Simulation summary

formula & space group & functional & result \\
\hline
Ca2Lu3ScO8 & Cm, monoclinic & r2SCANh & conventional cell volume 361.7 Å³; number of formula units Z 2 \\
CuAg3O2 & R-3m, rhombohedral & MACE-MPA-0 (machine-learned potential) & volume of the conventional unit cell (hexagonal axes) 310.2 Å³; number of atoms in the cell 18; volume per atom 17.24 Å³ \\
Al2SSe2 & I41md, tetragonal & TM & unit cell volume (Z = 4) 526.8 Å³ \\
Cd2SnPbSb4 & I-4, tetragonal & DFT (LDA) & conventional cell volume (Z = 2) 546.8 Å³ \\
Ti3Mo4 & I4/mmm & DFT-HSE06 & cell volume 221.9 Å³; number of formula units Z 2 \\
NiPd2Zn & I4/mmm, tetragonal & DFT-r2SCAN & unit cell volume 107.4 Å³; number of atoms in the cell 8 \\
FeF2 (iron(II) fluoride) & I-42d, tetragonal & r2SCAN+U & volume of the conventional unit cell 180.8 Å³; number of formula units Z 4 \\
YLiAu4 & R3m, rhombohedral & DFT-r2SCAN & unit cell volume (hexagonal axes) 328.5 Å³; number of atoms in the cell 18 \\
stannite copper zinc germanium sulfide & - & r2SCAN50 & volume of the conventional unit cell 299.6 Å³; number of formula units Z 2 \\
ordered PbGe4Se0.5S1.5Te3 & Cm, monoclinic & DFT-r2SCAN & unit cell volume (40 atoms) 1074 Å³ \\
La2LuAlO6 & R-3 & SevenNet-l3i5 (machine-learned potential) & unit cell volume (hexagonal axes, 30 atoms) 387.5 Å³ \\
SbO(AsO4) & P212121 & DFT-r2SCAN & volume of the conventional unit cell (Z = 4) 398.7 Å³ \\
Cd(OH)Br & Pnma & DFT-r2SCAN & volume of the conventional unit cell (16 atoms) 279.0 Å³ \\
Al2B2P3As & P3m1, trigonal & DFT-HSE06 & cell volume 130.7 Å³; number of atoms in the cell 8; volume per atom 16.34 Å³ \\
SnNbMoS6 & P3m1, trigonal & rev-vdW-DF2 & conventional cell volume 177.7 Å³; number of formula units Z 1 \\
InAl5Sb6 & C222 & optPBE-vdW & cell volume V 754.9 Å³; number of atoms in the cell 24 \\